Within r2SCAN meta-GGA, AcMg2NbN4 (Pmn21) is found to have a main component V_zz of the EFG tensor at Nb of 6.11 ×10²¹ V/m², a (V_xx − V_yy)/V_zz at the Nb site of 0.78, a magnitude of the Nb quadrupole coupling constant of 47.3 MHz and a maximum niobium nuclear quadrupole resonance (NQR) frequency of 7.47 MHz.
Rb2Tm2ZrS6 (C2/m, #12) was studied in r²SCAN+rVV10, where its hole effective mass along b equals 0.54 m_0, its a-axis hole mass m_h,a equals 0.55 m_0 and its hole effective mass perpendicular to the ab plane equals 22 m_0.
In5P3S3 (Pmm2, #25) was studied in r²SCAN+rVV10, where its shear modulus G equals 17.6 GPa, its Young's modulus equals 46.4 GPa, its transverse contraction ratio equals 0.32, its calculated density equals 4.39 g/cc, its bulk modulus B equals 42.4 GPa and its universal elastic anisotropy (A_U) equals 2.9.
SrPt2Zn (R-3m) was studied in r2SCAN meta-GGA, where its imaginary part of the interband dielectric function at 0.5 eV equals 71, its imaginary part of the interband dielectric function at 0.75 eV equals 48, its imaginary part of the interband dielectric function at 1 eV equals 35, its imaginary part of the interband dielectric function at 1.25 eV equals 24, its imaginary part of the interband dielectric function at 1.5 eV equals 20 and its imaginary part of the interband dielectric function at 2 eV equals 17.
Within DFT (PBEsol), Sr2SnTe3 (C2/c, #15) is found to have an average electron effective mass of 0.19 m_0.
Within r2SCAN meta-GGA, MgTi3Pd12 (P4/mmm) is found to have a wavelength of the dip in reflectivity of 490 nm and a dip reflectance of 57 %.
Within HSE06 + spin-orbit coupling, holes in Ba3Ga2Sb4 (C2/m) is found to have a thermopower at 900 K for a doping level of 1e+21 cm⁻³ of 42 μV/K.
NaAgF6 (R-3, #148) was studied in r2SCAN meta-GGA, where its stiffness matrix element C11 equals 30.3 GPa, its stiffness matrix element C12 equals 8.3 GPa, its stiffness matrix element C13 equals 15.3 GPa, its stiffness matrix element C33 equals 33.4 GPa, its stiffness matrix element C44 equals 16.8 GPa and its stiffness matrix element C14 equals -6.9 GPa.